With revPBE, we obtain for In2GaPAs2 (Imm2) a volume of the unit cell of 330.7 Å³ and a number of atoms in the cell of 12.
With PET-OMat-S (machine-learned potential), we obtain for Y3ScC2S2 (P3m1) a volume of the unit cell of 146.0 Å³ and a number of atoms in the cell of 8.
With DFT (PBEsol), we obtain for Mo3Te4 (R-3) a volume of the unit cell (hexagonal axes) of 1038 Å³ and a number of formula units Z of 6.
With vdW-DF-cx, we obtain for MgZnSeTe (R3m) a volume of the unit cell (hexagonal axes, 12 atoms) of 331.5 Å³.
Calculations on Li4VCO6 (C2) with DFT (PBEsol) yield a volume of the unit cell of 231.3 Å³, a number of formula units Z of 2 and a volume per atom of 9.637 Å³.
Calculations on RbNaCdSnS4 (I-4) with DFT (PBEsol) yield a volume of the unit cell of 430.9 Å³ and a number of atoms in the cell of 16.
With DFT (PBEsol), we obtain for CuHg2BSe4 (I-4) a volume of the unit cell of 350.6 Å³ and a number of atoms in the cell of 16.
With AM05, we obtain for WGe2SiO8 (P3m1) a volume of the unit cell (Z = 1) of 270.9 Å³.
Calculations on CoAgAs (Pnma) with r2SCAN+rVV10 yield a volume of the unit cell (12 atoms) of 177.6 Å³ and a volume per atom of 14.80 Å³.
Calculations on YZrIr2Al (F222) with mBEEF yield a volume of the unit cell (Z = 4) of 390.5 Å³.
Calculations on LiRuGa2 (Fm-3m) with PW91 yield a volume of the unit cell (Z = 4) of 224.0 Å³ and a volume per atom of 14.00 Å³.
Calculations on AlB2-type MgB2 (P6/mmm) with RPBE yield a volume of the unit cell of 29.70 Å³ and a number of atoms in the cell of 3.
With rVV10, we obtain for C4H4As8 (P21/c) a volume of the unit cell of 593.6 Å³ and a number of formula units Z of 2.
Calculations on CsBaHgSb (F-43m) with MS2 yield a volume of the unit cell of 633.0 Å³ and a number of atoms in the cell of 16.
Calculations on Cr2MoRh9 (P-3m1) with HISS (remark: doubtful) yield a volume of the unit cell (Z = 1) of 163.4 Å³.
With r2SCAN meta-GGA, we obtain for Mo3Ni (Pm-3n) a volume of the unit cell (Z = 2) of 114.6 Å³.
Calculations on NbAsP (Cm) with DFT (PBEsol) yield a volume of the unit cell (12 atoms) of 199.8 Å³.
Calculations on Mg2Zr5O12 (P1) with r2SCAN meta-GGA yield a volume of the unit cell of 219.8 Å³ and a number of formula units Z of 1.
Calculations on CdHgSe2 (P3m1) with PBE+D3(BJ) yield a volume of the unit cell of 117.5 Å³ and a number of atoms in the cell of 4.
With PET-OMAD-S (machine-learned potential), we obtain for Li4Al4SiGe3 (P-43m) a volume of the unit cell of 209.6 Å³ and a number of formula units Z of 1.
With r2SCAN meta-GGA, we obtain for Sb4AlNAs4 (I-4) a volume of the unit cell (20 atoms) of 498.8 Å³.
With rigid-ion Morse (force field), we obtain for TiSnO4 (I41md) a volume of the unit cell of 269.4 Å³ and a number of formula units Z of 4.
Calculations on sodium azide (NaN3) (R-3m) with DFT-LDA yield a volume of the unit cell (hexagonal axes, Z = 3) of 160.0 Å³ and a volume per atom of 13.33 Å³.
With SevenNet-l3i5+D3(BJ) (machine-learned potential), we obtain for BaSrZr2O6 (P4/mmm) a volume of the unit cell of 148.5 Å³ and a number of formula units Z of 1.